Task: estimate the a learned potential, which relaxed it where DFT didn't result for Li4Ca3Ge2Bi2 (space group Immm, No. 71).
Answer: volume of the structure optimised with an ML potential alone 22.46 Å³ per atom, formation energy (MLIP relaxation, no DFT) -0.674 eV per atom and energy above hull after MLIP-only relaxation 54 meV/atom

Q: What does a learned potential, which relaxed it where DFT didn't give for Pd2RuMgLi2 (space group P-6m2, No. 187)?
A: The volume of the structure optimised with an ML potential alone is 14.29 Å³ per atom, the formation energy (MLIP relaxation, no DFT) is -0.135 eV per atom and the energy above hull after MLIP-only relaxation is 292 meV/atom.

Q: What does a learned potential, which relaxed it where DFT didn't give for Mn3CP (space group I4/mcm, No. 140)?
A: The volume of the structure optimised with an ML potential alone is 10.51 Å³ per atom, the formation energy (MLIP relaxation, no DFT) is -0.228 eV per atom and the energy above hull after MLIP-only relaxation is 111 meV/atom.

Task: estimate the a learned potential, which relaxed it where DFT didn't result for Cu2Ba3Te (space group Cmmm, No. 65).
Answer: volume of the structure optimised with an ML potential alone 38.34 Å³ per atom, formation energy (MLIP relaxation, no DFT) -0.593 eV per atom and energy above hull after MLIP-only relaxation 134 meV/atom

Q: What does a learned potential, which relaxed it where DFT didn't give for OsLi3O4 (space group P2_1/c, No. 14)?
A: The volume of the structure optimised with an ML potential alone is 8.57 Å³ per atom, the formation energy (MLIP relaxation, no DFT) is -1.723 eV per atom and the energy above hull after MLIP-only relaxation is 60 meV/atom.

Q: What does a learned potential, which relaxed it where DFT didn't give for LaBa2P2 (space group P-3m1, No. 164)?
A: The volume of the structure optimised with an ML potential alone is 38.44 Å³ per atom, the formation energy (MLIP relaxation, no DFT) is -1.255 eV per atom and the energy above hull after MLIP-only relaxation is 47 meV/atom.

Task: estimate the the learned potential PET-OMATPES, at its own relaxed structure and not DFT's result for Be3EuCaO5 (space group P1, No. 1).
Answer: volume of the structure optimised with an ML potential alone 11.44 Å³ per atom, formation energy (MLIP relaxation, no DFT) -2.851 eV per atom and energy above hull after MLIP-only relaxation 202 meV/atom

Q: What does a learned potential, which relaxed it where DFT didn't give for Ga2Mg6Lu (space group P4/mmm, No. 123)?
A: The volume of the structure optimised with an ML potential alone is 21.54 Å³ per atom, the formation energy (MLIP relaxation, no DFT) is -0.136 eV per atom and the energy above hull after MLIP-only relaxation is 73 meV/atom.